{"compound": "4H-gallium selenide", "system": "silicon atom occupying a gallium lattice site (Si_Ga) (site 1 of 4), x_Si = 12.5%", "method": "rev-vdW-DF2", "calculated energy gap between occupied and unoccupied states [eV]": 0.000}
{"compound": "Sn4S3Se5", "space_group": "Cm, no. 8", "system": "bismuth atom occupying a tin lattice site (Bi_Sn) (site 3 of 4), x_Bi = 12.5%", "method": "PBE+D3", "calculated energy gap between occupied and unoccupied states [eV]": 0.000}
{"compound": "In3As2Sb", "space_group": "P3m1, no. 156", "system": "neutral interstitial arsenic (As_i), 24-site supercell", "method": "DFT (PBE)", "calculated energy gap between occupied and unoccupied states [eV]": 0.000}
{"compound": "Sn2GeSi5", "space_group": "P-42m, no. 111", "method": "DFT (PBEsol)", "calculated energy gap between occupied and unoccupied states [eV]": 0.155}
{"compound": "GaAlAs2", "space_group": "P3m1, no. 156", "system": "neutral missing arsenic atom (V_As) (site 2 of 6), 48-site supercell", "method": "AM05", "remark": "doubtful: the moment doesn't fit the electron count, so bands are partly filled on this k-mesh", "calculated energy gap between occupied and unoccupied states [eV]": 0.000}
{"compound": "SiO2", "space_group": "Fddd", "system": "neutral H interstitial, 36-atom cell", "method": "DFT (r2SCAN)", "remark": "doubtful: the cell's symmetry or starting geometry may have kept it from a lower structure", "calculated energy gap between occupied and unoccupied states [eV]": 0.000}
{"compound": "MoCr2Si6", "space_group": "C222", "system": "neutral Mo vacancy, 36-atom cell", "method": "DFT (PBEsol)", "calculated energy gap between occupied and unoccupied states [eV]": 0.000}